Calculated properties

| crystal | symmetry | method | result |
|---|---|---|---|
| MgZn3Se3Te | Imm2 | DFT-HSE06 | unit cell volume (32 atoms) 812.7 Å³; volume per atom 25.40 Å³ |
| HfTaC₂ | #8 | DFT-PBE | cell volume V 283.4 Å³; number of formula units Z 6; volume per atom 11.81 Å³ |